First-principles data

r2SCAN predicts that Mg7S5Se2 (R-3m) (-1.6% biaxial strain in the (0001) plane) has a mean electron mass of 0.34 m_e.